Calculated properties

KNaHfS3 in C2/m by r2SCAN => E above hull 10 meV per atom, E_coh 4.58 eV atom⁻¹, D_calc 4.06 g/cc, energy of formation including the spin-orbit interaction -1.724 eV atom⁻¹
Cs2MgInSb2 in Ibam, #72 by r²SCAN+rVV10 => main component Vzz of the EFG tensor at Sb 16.0 ×10²¹ V/m², electric field gradient asymmetry η at the antimony nucleus 0.88, absolute value of eQV_zz/h at the antimony nucleus 211 MHz, highest Sb NQR frequency 56.8 MHz
NiIr3 in I4/mmm, #139 by r2SCAN => 3d orbital population per Ni atom (occupied states) 8.7, band center ε_3d − EF of occupied Ni states -2.25 eV, 5d orbital population per Ir atom (occupied states) 7.9, band center ε_5d − EF of occupied Ir states -3.76 eV
Al4PAs3 in Amm2, #38 by HSE06 => calculated Eg 1.98 eV
NaSrCuF6 in P312 by HISS (remark: doubtful) => calculated largest spacing between adjacent energy levels near the Fermi level 5.077 eV
SrTiSiO5 in C2/c, #15, O vacancy, at (0.19, 0.43, 0.9), Wyckoff 8f, defect E_form minimized over allowed chemical potentials by r²SCAN with HSE06 band edges (remark: further charges may be stable) => midgap formation energy -2.40 eV
NiU3O10 in P-1, #2, T = 600 K by r²SCAN+U => median phonon MFP for thermal transport 12 nm, median group velocity of heat-carrying phonons 2.5 km s⁻¹, median relaxation time of heat-carrying phonons 4.4 ps
MgIr2Sn2 in P-3m1, #164, (0001) slab, film thickness 10.8 Å by r²SCAN+SOC => calculated Eg 0.00 eV
Sc2C (0001) [P-3m1] deposited on GeS (100) [Pnma] by r²SCAN+rVV10 with HSE06 band edges (remark: this method failed a lab check: a barrier's change between two metals on one substrate) => n-type Schottky barrier 0.522 eV, p-type Schottky barrier 1.17 eV
CaMg2BiN in P4/mmm, #123 by r2SCAN => 6s orbital population per Bi atom (occupied states) 1.8, band center ε_6s − EF of occupied Bi states -10.93 eV, 6p orbital population per Bi atom (occupied states) 4.9, band center ε_6p − EF of occupied Bi states -2.32 eV, 2p orbital population per N atom (occupied states) 4.9, band center ε_2p − EF of occupied N states -2.80 eV
HfRe in Pm-3m, #221 by r2SCAN => K0 218 GPa
DyAlWO6 in Pna21 by r2SCAN => modulus of rigidity (G) 113 GPa, Young modulus 285 GPa
Ru5PdAl6 in Immm, #71 by r2SCAN => interband ε2 at 3 eV 11, interband ε2 at 5 eV 6.0
YMnSi in P4/nmm, #129, (102) slab, terminated by Si over Y and Mn by r2SCAN => atom-projected moment m of the Mn atoms closest to the surface 3.69 μ_B
Ge3AsO4F3 in P1, #1 by vdW-DF-C09 (remark: doubtful: it includes the strain energy of another functional's geometry) => ΔHf -1.54 eV atom⁻¹
ErLa2O4Cl in P4/mmm, #123 by HSE06 (remark: not the ground state; doubtful: the run may have ended in a false, metastable or unconverged electronic or spin state) => DOS within ~0.2 eV of EF 0.509 states/eV per atom, spin polarisation in the vicinity of the Fermi level -100 %